Task: estimate the r2SCAN result for CsAlTe2 (Ama2).
Answer: conventional cell volume 741.7 Å³, number of atoms in the cell 16 and volume per atom 46.36 Å³

Q: What does PET-OMat-S (machine-learned potential) give for vacancy-ordered double perovskite rubidium hexachloroplatinate?
A: The conventional cell volume is 1071 Å³ and the number of atoms in the cell is 36.

Task: estimate the r2SCAN+D3 result for H₈KN₃ (No. 20).
Answer: conventional cell volume 426.2 Å³ and number of formula units Z 4

Task: estimate the PET-MAD-S 1.6+D3(BJ) (machine-learned potential) result for Zn8S7Se (Pm).
Answer: conventional cell volume 314.9 Å³, number of formula units Z 1 and volume per atom 19.68 Å³

Task: estimate the SCAN+rVV10 result for MgSc₃SnZr₃ (No. 6).
Answer: conventional cell volume 179.9 Å³, number of formula units Z 1 and volume per atom 22.48 Å³

Task: estimate the PET-MAD-S 1.6 (machine-learned potential) result for Heusler LiAg2Sn (Fm-3m).
Answer: conventional cell volume (Z = 4) 289.4 Å³

Q: What does PBE give for C₂NbV (No. 74)?
A: The conventional cell volume (32 atoms) is 326.9 Å³.

Q: What does PBEsol give for LaO₆PRa₂ (No. 225)?
A: The conventional cell volume (40 atoms) is 564.3 Å³ and the volume per atom is 14.11 Å³.

Task: estimate the SCAN+rVV10 result for AsBi₂Se₂ (No. 12).
Answer: conventional cell volume 555.6 Å³, number of formula units Z 4 and volume per atom 27.78 Å³

Q: What does PBEsol give for Be₂Hg₃S₅ (No. 160)?
A: The conventional cell volume (hexagonal axes) is 617.2 Å³ and the number of atoms in the cell is 30.

Task: estimate the r2SCAN result for RuTa₂W (No. 225).
Answer: conventional cell volume (16 atoms) 259.6 Å³ and volume per atom 16.22 Å³

Q: What does r2SCAN give for Sn7OsSi16O48 (P2)?
A: The conventional cell volume (Z = 1) is 869.0 Å³.

Q: What does SCAN give for BaO₆SnSrZr (No. 82)?
A: The conventional cell volume is 280.6 Å³ and the number of atoms in the cell is 20.

Task: estimate the r2SCAN+rVV10 result for Cs₂Se₄Sn (No. 12).
Answer: conventional cell volume (28 atoms) 1053 Å³ and volume per atom 37.60 Å³

Task: estimate the HSEsol+SOC result for BiCuOTe (No. 129).
Answer: conventional cell volume 151.1 Å³ and number of atoms in the cell 8

Task: estimate the r2SCAN+rVV10 result for In3Bi (I4/mmm).
Answer: conventional cell volume 221.3 Å³ and number of atoms in the cell 8

Task: estimate the r2SCAN result for MgTiF₆ (magnesium hexafluorotitanate) (No. 148).
Answer: conventional cell volume (hexagonal axes) 317.5 Å³ and number of atoms in the cell 24

Q: What does r2SCAN give for Ba₇Co₃FeLaMo₄O₂₄ (No. 160)?
A: The conventional cell volume (hexagonal axes, Z = 3) is 1565 Å³.

Q: What does PBEsol give for NbW (No. 227)?
A: The conventional cell volume is 262.7 Å³ and the number of atoms in the cell is 16.

Task: estimate the PBE result for MgNi₄S₈ (No. 166).
Answer: conventional cell volume (hexagonal axes, 39 atoms) 708.7 Å³

Q: What does MACE-MPA-0 (machine-learned potential) give for Au₂Mg (No. 227)?
A: The conventional cell volume is 480.3 Å³, the number of formula units Z is 8 and the volume per atom is 20.01 Å³.

Task: estimate the EAM (force field) result for CuW (No. 129) (remark: doubtful: it relaxed to a cell whose proportions differ from the given one's by over 8%).
Answer: conventional cell volume (Z = 2) 58.18 Å³ and volume per atom 14.54 Å³

Task: estimate the LDA result for thallium indium disulfide-II.
Answer: conventional cell volume (hexagonal axes) 274.5 Å³ and number of formula units Z 3

Q: What does PBEsol give for BaGa₆In₂Sr (No. 99)?
A: The conventional cell volume is 233.6 Å³ and the number of formula units Z is 1.

Task: estimate the PBEsol result for AlGaSb₂ (No. 156).
Answer: conventional cell volume 115.8 Å³, number of atoms in the cell 4 and volume per atom 28.96 Å³

Q: What does MACE-MPA-0 (machine-learned potential) give for NaNbO3 (R3c)?
A: The conventional cell volume (hexagonal axes) is 378.1 Å³ and the number of atoms in the cell is 30.

Q: What does PBE give for C15 LaPt₂?
A: The conventional cell volume is 486.6 Å³ and the number of formula units Z is 8.

Q: What does rev-vdW-DF2 give for AsClFe₂ (No. 99)?
A: The conventional cell volume (4 atoms) is 70.99 Å³.

Q: What does PET-OMAD-S (machine-learned potential) give for ScTaGe4 (F222)?
A: The conventional cell volume is 397.1 Å³ and the number of formula units Z is 4.

Q: What does r2SCAN give for CoLa₄Zn (No. 216)?
A: The conventional cell volume is 2652 Å³, the number of atoms in the cell is 96 and the volume per atom is 27.63 Å³.

Q: What does PBEsol give for Ir₂PtTi₃ (No. 123)?
A: The conventional cell volume is 88.65 Å³ and the number of atoms in the cell is 6.

Task: estimate the PBE result for Mn₅Si₆Zr₅ (No. 157).
Answer: conventional cell volume (16 atoms) 252.2 Å³ and volume per atom 15.76 Å³